First-principles data

1. RbTlPdCl$_4$ (Pmmm, No. 47): r2SCAN+rVV10 electron effective mass along b 0.76 m0, c-axis electron effective mass 0.83 m0, electron effective mass along the a axis 7.1 m0
2. Ag$_5$NpCl$_{12}$ (P-1, No. 2): r2SCAN+rVV10 ΔE$_{hull}$ 24 meV/atom, cohesive energy of the solid 3.07 eV atom⁻¹, mass per unit volume 4.50 g cm⁻³
3. α-Ge$_3$N$_4$, interstitial hydrogen atom: r2SCAN with HSE06 band edges E(−1/+1) - E$_{VBM}$ 3.28 eV, E$_{CBM}$ - E(−1/+1) 0.51 eV
4. AgZn$_2$AlTe$_4$ (I-42m, No. 121): DFT (r2SCAN) V/N 30 A^3/atom
5. LiMo$_2$O$_5$(AsO$_4$) (Pmmn, No. 59), n-type carriers: HSE06+SOC peak thermoelectric power factor per relaxation time at 300 K 13 ×10¹⁰ W/(m K² s), peak thermoelectric power factor per relaxation time at 600 K 24 ×10¹⁰ W/(m K² s), peak thermoelectric power factor per relaxation time at 900 K 32 ×10¹⁰ W/(m K² s)
6. AgBi2Se3Cl (P21/m), Er on Bi's site, site 2e at 0.19 0.25 0.93, in the growth that favours it most: r2SCAN+rVV10 with HSE06 band edges defect formation energy ΔH$_D$,q (q = 0, E$_F$ = E$_V$) 0.87 eV
7. a-Ge$_{0.17}$Sb$_{0.11}$Te$_{0.72}$: r2SCAN+rVV10 (remark: a learned potential made the glass) dens. 5.55 g cm⁻³
8. Mn3N (P6322): WC density of states within about 0.2 eV of the Fermi energy 1.196 states/eV per atom, spin polarisation near the Fermi level 21.03 %, maximum local spin moment 1.201 Bohr magnetons